{"compound": "CoAl", "space_group": "P4/mmm", "system": "on the lattice of TiAl", "method": "PBE", "Drude plasma energy (along c) [eV]": 5.865, "resistivity times mean free path, ρλ (mean over directions) [10⁻¹⁶ Ω m²]": 8.218, "resistivity times mean free path, ρλ (in the basal plane) [10⁻¹⁶ Ω m²]": 9.236, "resistivity times mean free path, ρλ (along c) [10⁻¹⁶ Ω m²]": 6.732}